formula  space group  functional  unit cell volume (20 atoms) [Å³]
orthorhombic Fr1 Nb1 S3  No. 62  r2SCAN+rVV10  598.0